{"compound": "GeSeS", "space_group": "I212121", "method": "r2SCAN", "formation energy [eV/atom]": -0.35}
{"compound": "CaIr3Ni2", "space_group": "#191", "method": "r2SCAN", "formation energy [eV/atom]": -0.21}
{"compound": "CrB-type BTa", "method": "PET-MAD-S 1.6 (machine-learned potential)", "formation energy [eV/atom]": -0.89}
{"compound": "Pr2Te4O11", "space_group": "C2/c", "method": "LDA", "formation energy [eV/atom]": -2.07}
{"compound": "Au7Pt", "space_group": "#139", "method": "HSE06", "formation energy [eV/atom]": 0.00}
{"compound": "Li2HgHF6", "space_group": "C2/m", "method": "r2SCAN", "formation energy [eV/atom]": -2.11}
{"compound": "K4Sb2Zn", "space_group": "#166", "method": "r2SCAN", "formation energy [eV/atom]": -0.57}
{"compound": "N4Zr3", "space_group": "#227", "method": "LAK", "remark": "doubtful: it includes the strain energy of another functional's geometry", "formation energy [eV/atom]": -1.76}
{"compound": "Ag2O5Si2", "space_group": "#140", "method": "r2SCAN", "formation energy [eV/atom]": -2.01}
{"compound": "chalcopyrite MgP2Si", "method": "PBEsol", "formation energy [eV/atom]": -0.42}
{"compound": "Sn2H2Cl4", "space_group": "P21/c", "method": "rVV10", "formation energy [eV/atom]": -0.62}
{"compound": "Au2Ni3PdTa2", "space_group": "#72", "system": "ordered Ibam structure with 25% unlike-atom pairs", "method": "r2SCAN+rVV10", "remark": "doubtful: it includes the strain energy of another functional's geometry", "formation energy [eV/atom]": -0.21}
{"compound": "Br6TiY", "space_group": "#225", "method": "SevenNet-l3i5 (machine-learned potential)", "formation energy [eV/atom]": -1.54}
{"compound": "Cl8Na6Pd", "space_group": "#225", "method": "r2SCAN", "formation energy [eV/atom]": -1.80}
{"compound": "AsInSeZn", "space_group": "#160", "method": "PBEsol", "formation energy [eV/atom]": -0.38}
{"compound": "BaLaN3Zr", "space_group": "#11", "method": "r2SCAN", "formation energy [eV/atom]": -1.48}
{"compound": "O18Pb2Se5V3", "space_group": "#62", "method": "r2SCAN+rVV10, corrected for spin-orbit coupling", "formation energy [eV/atom]": -1.51}
{"compound": "B6Co21Sn2", "space_group": "#225", "method": "r2SCAN", "formation energy [eV/atom]": -0.08}
{"compound": "Cd4PbSe5", "space_group": "#44", "method": "r2SCAN", "formation energy [eV/atom]": -0.68}
{"compound": "Zr2Fe3Al", "space_group": "R-3m", "method": "r2SCAN", "formation energy [eV/atom]": -0.29}
{"compound": "Ruddlesden–Popper Sr3Ti2O7", "space_group": "I4/mmm", "method": "PBEsol", "formation energy [eV/atom]": -3.22}
{"compound": "Pd3Y7", "space_group": "#186", "method": "r2SCAN", "formation energy [eV/atom]": -0.56}
{"compound": "In6S2Se3", "space_group": "#166", "method": "r2SCAN+rVV10", "formation energy [eV/atom]": -0.53}
{"compound": "Li3O4U", "space_group": "#139", "method": "r2SCAN+U", "formation energy [eV/atom]": -2.82}
{"compound": "GaKMg2O4", "space_group": "#121", "method": "optPBE-vdW", "formation energy [eV/atom]": -2.35}
{"compound": "InScY6", "space_group": "#123", "method": "r2SCAN", "formation energy [eV/atom]": -0.12}
{"compound": "Cr2AlInSe6", "space_group": "Cm", "system": "spins ferromagnetic", "method": "rev-vdW-DF2", "formation energy [eV/atom]": -0.55}
{"compound": "MoNbSe3Te", "space_group": "#156", "method": "optB88-vdW", "remark": "doubtful: it includes the strain energy of another functional's geometry", "formation energy [eV/atom]": -0.65}
{"compound": "F2MgMnO8P2V", "space_group": "#2", "method": "r2SCAN+U", "formation energy [eV/atom]": -2.70}
{"compound": "Ag2Ga2LaSr", "space_group": "#164", "method": "SevenNet-l3i5 (machine-learned potential)", "formation energy [eV/atom]": -0.44}
{"compound": "Cr4PtGa17", "space_group": "F-43m", "method": "r2SCAN", "formation energy [eV/atom]": -0.14}
{"compound": "Ni2Si2Zr", "space_group": "#129", "method": "r2SCAN", "formation energy [eV/atom]": -0.83}